First-principles data

We ran PBE on Ni1 Sb3 Sc5 (space group P6_3/mcm, hexagonal) and found that its cell volume (Z = 2) is 381.7 Å³.